Q: What does r2SCAN give for Be26FeSe27 [F-43m, cubic]?
A: The unit cell volume is 3769 Å³, the number of atoms in the cell is 216 and the volume per atom is 17.45 Å³.

Q: What does r2SCAN give for PtCoAl4 [P4/mmm, tetragonal]?
A: The unit-cell volume (6 atoms) is 96.13 Å³ and the volume per atom is 16.02 Å³.

Q: What does r2SCAN give for MgPd6In [P-6m2, hexagonal]?
A: The unit cell volume (8 atoms) is 125.3 Å³.

Q: What does r2SCAN give for K3Zn2SnF9 [P-3m1, trigonal]?
A: The volume of the unit cell (Z = 1) is 230.4 Å³.

Task: estimate the r²SCAN+rVV10 result for ScPS4 [I-4, tetragonal].
Answer: volume of the conventional unit cell (Z = 2) 277.8 Å³

Task: estimate the rev-vdW-DF2 result for TiSnVS6 [P-31c, trigonal] (remark: doubtful).
Answer: unit cell volume (Z = 2) 354.2 Å³

Q: What does r2SCAN give for Sr2ZrSnO6 [Fm-3m, cubic]?
A: The unit cell volume (Z = 4) is 552.1 Å³.

Task: estimate the r2SCAN result for Sc2Ni3Sn2 [R3m, rhombohedral].
Answer: conventional cell volume (hexagonal axes) 351.1 Å³ and number of formula units Z 3

Q: What does LDA give for Na3NiGe3 [Cmcm, orthorhombic]?
A: The unit-cell volume is 588.6 Å³ and the number of atoms in the cell is 28.

Task: estimate the HSE06 result for NbNi2Al [P4/mmm, tetragonal].
Answer: unit cell volume (Z = 1) 51.11 Å³

Q: What does PBEsol give for TaNiSi [R-3m, rhombohedral]?
A: The unit cell volume (hexagonal axes) is 267.5 Å³, the number of atoms in the cell is 18 and the volume per atom is 14.86 Å³.

Q: What does r2SCAN give for TiAgZnAl [Pmmm]?
A: The conventional cell volume (4 atoms) is 63.05 Å³.

Task: estimate the PET-OMAD-S+D3(BJ) (machine-learned potential) result for SrMg5Te2Se4 [C2, monoclinic].
Answer: unit-cell volume (24 atoms) 541.7 Å³ and volume per atom 22.57 Å³

Q: What does r²SCAN+D4 give for RbK3Cu4O4 [Imm2]?
A: The cell volume is 518.5 Å³, the number of formula units Z is 2 and the volume per atom is 21.60 Å³.

Q: What does r2SCAN give for KFeTi2O6 [Immm, orthorhombic]?
A: The unit cell volume is 537.6 Å³ and the number of formula units Z is 4.

Q: What does vdW-DF3-opt1 give for Zr3Rh2Ga4 [P-6]?
A: The volume of the conventional unit cell (9 atoms) is 152.5 Å³.

Task: estimate the PBEsol result for HfTiO4 [I-4m2, tetragonal].
Answer: unit-cell volume 149.8 Å³ and number of atoms in the cell 12

Task: estimate the HSE12 result for Pd5AuSn3 [P63/mcm, hexagonal].
Answer: unit cell volume 305.5 Å³ and number of formula units Z 2

Task: estimate the PBEsol result for Sc2GaN3 [P21/m, monoclinic].
Answer: volume of the conventional unit cell (Z = 2) 127.7 Å³

Task: estimate the r²SCAN+rVV10 result for Na12Bi4O11 [Cm, monoclinic].
Answer: cell volume 869.9 Å³ and number of atoms in the cell 54

Q: What does BLYP give for CaPbTi2O6 [Pmm2, orthorhombic] (remark: doubtful: it relaxed to a cell whose proportions differ from the given one's by over 8%)?
A: The unit cell volume (10 atoms) is 142.0 Å³.

Task: estimate the PBEsol result for TiSn3S6Se2 [C2].
Answer: volume of the unit cell (Z = 2) 554.6 Å³

Task: estimate the PET-MAD-S 1.6 (machine-learned potential) result for CaAuAl2 [Cmcm, orthorhombic].
Answer: unit-cell volume 321.5 Å³ and number of formula units Z 4

Q: What does rev-vdW-DF2 give for SnGe7S2Se6 [Pm, monoclinic]?
A: The volume of the unit cell is 374.4 Å³, the number of formula units Z is 1 and the volume per atom is 23.40 Å³.

Q: What does PBEsol give for KNiSbBr2Cl4 [C2, monoclinic]?
A: The conventional cell volume is 529.7 Å³, the number of atoms in the cell is 18 and the volume per atom is 29.43 Å³.

Q: What does rev-vdW-DF2 give for PbGeMo2Te6 [R3, rhombohedral]?
A: The unit-cell volume (hexagonal axes, Z = 3) is 895.1 Å³.

Task: estimate the PBE result for SrCd3O4 [Pm-3m].
Answer: volume of the unit cell (Z = 1) 116.2 Å³

Task: estimate the SCAN result for KGeSb [P3m1, trigonal].
Answer: unit-cell volume (Z = 1) 94.61 Å³ and volume per atom 31.54 Å³

Task: estimate the r2SCAN result for NaBiTi2O6 [P4mm, tetragonal].
Answer: volume of the conventional unit cell 126.4 Å³ and number of formula units Z 1

Task: estimate the PET-OMAD-S (machine-learned potential) result for Ag2ZnSiO4 [Pc].
Answer: cell volume V 204.9 Å³ and number of formula units Z 2

Q: What does PW91 give for K10N3I [P-6m2, hexagonal]?
A: The conventional cell volume (14 atoms) is 516.8 Å³ and the volume per atom is 36.92 Å³.

Q: What does r²SCAN+U give for Li4CoO3(O2) [C2/m, monoclinic]?
A: The volume of the conventional unit cell is 945.6 Å³, the number of formula units Z is 12 and the volume per atom is 7.880 Å³.